First-principles data

Cu3Ag3Zn2 (Pm) was studied in r²SCAN, where its small-sphere absorption in water over the 400–700 nm range equals 26 μm²/μm³ and its small-sphere absorption in water over the 700–1350 nm range equals 1.3 μm²/μm³.

tetragonal Fe5Ir (P4/mmm) was studied in r²SCAN, where its small-sphere absorption in water over the 400–700 nm range equals 13 μm²/μm³ and its small-sphere absorption in water over the 700–1350 nm range equals 5.6 μm²/μm³.

Within r²SCAN, cubic CaRhZn4 (F-43m) is found to have a small-sphere absorption in water over the 400–700 nm range of 14 μm²/μm³ and a small-sphere absorption in water over the 700–1350 nm range of 6.6 μm²/μm³.

Within r²SCAN, orthorhombic Ba2SrAl2Si2 (Immm) is found to have a small-sphere absorption in water over the 400–700 nm range of 13 μm²/μm³ and a small-sphere absorption in water over the 700–1350 nm range of 4.7 μm²/μm³.

Within r²SCAN, orthorhombic ScPdAs (Pnma) is found to have a small-sphere absorption in water over the 400–700 nm range of 11 μm²/μm³ and a small-sphere absorption in water over the 700–1350 nm range of 2.7 μm²/μm³.

tetragonal LaAg2As2 (I4/mmm) was studied in r²SCAN, where its small-sphere absorption in water over the 400–700 nm range equals 13 μm²/μm³ and its small-sphere absorption in water over the 700–1350 nm range equals 6.4 μm²/μm³.

orthorhombic La2Pd3Ga5 (Ibam) was studied in r²SCAN, where its small-sphere absorption in water over the 400–700 nm range equals 20 μm²/μm³ and its small-sphere absorption in water over the 700–1350 nm range equals 5.6 μm²/μm³.

Within r²SCAN, monoclinic Ta3Be2B4 (C2/m) is found to have a small-sphere absorption in water over the 400–700 nm range of 13 μm²/μm³ and a small-sphere absorption in water over the 700–1350 nm range of 6.8 μm²/μm³.

Within r²SCAN, tetragonal YAu2Sb (I4/mmm) is found to have a small-sphere absorption in water over the 400–700 nm range of 16 μm²/μm³ and a small-sphere absorption in water over the 700–1350 nm range of 5.0 μm²/μm³.

RhPdZn2 (P4/mmm) was studied in r²SCAN, where its small-sphere absorption in water over the 400–700 nm range equals 18 μm²/μm³ and its small-sphere absorption in water over the 700–1350 nm range equals 6.0 μm²/μm³.

Within r²SCAN, tetragonal TiCo3Ir2Al2 (P-4m2) is found to have a small-sphere absorption in water over the 400–700 nm range of 9.4 μm²/μm³ and a small-sphere absorption in water over the 700–1350 nm range of 3.2 μm²/μm³.

Within r²SCAN, orthorhombic Sr2CuAuAl4 (Amm2) is found to have a small-sphere absorption in water over the 400–700 nm range of 19 μm²/μm³ and a small-sphere absorption in water over the 700–1350 nm range of 7.7 μm²/μm³.

Within r²SCAN, SmAuSn (P63mc) is found to have a small-sphere absorption in water over the 400–700 nm range of 12 μm²/μm³ and a small-sphere absorption in water over the 700–1350 nm range of 2.4 μm²/μm³.

orthorhombic Y3Au4Sn2Si2 (Immm) was studied in r²SCAN, where its small-sphere absorption in water over the 400–700 nm range equals 13 μm²/μm³ and its small-sphere absorption in water over the 700–1350 nm range equals 4.7 μm²/μm³.

tetragonal lanthanum platinum borocarbide (LaPt2B2C) (I4/mmm) was studied in r²SCAN, where its small-sphere absorption in water over the 400–700 nm range equals 16 μm²/μm³ and its small-sphere absorption in water over the 700–1350 nm range equals 8.7 μm²/μm³.

rhombohedral Hf5CN4 (R-3m) was studied in r²SCAN, where its small-sphere absorption in water over the 400–700 nm range equals 57 μm²/μm³ and its small-sphere absorption in water over the 700–1350 nm range equals 0.88 μm²/μm³.